C15 Laves phase BaRh2
functional: r2SCAN + spin-orbit coupling
μ₀M_spin: 0.11 T

Ti3BiTe [P4/nmm], gap: HSE06, wavelength: 365, period: 100, width: 30, height: 150
functional: Meep, on r2SCAN
WGP ER (λ = 365 nm): 31.4 dB
wire-grid polarizer transmittance at 365 nm: 65 %

C20H14BrClN2O2 [P-1]
functional: r2SCAN+rVV10 shifted to the HSE06 gap
refractive index n (λ → ∞): 1.88
high-frequency dielectric constant ε_∞: 3.52
RI at 589 nm: 1.97
birefringence in the long-wavelength limit: 0.452
optical anisotropy Δn (589 nm): 0.578
Abbe number V_d: 11

CdInSbSe [R3m]
functional: LDA
remark: doubtful: it includes the strain energy of another functional's geometry
ΔH_f: -0.3 eV atom⁻¹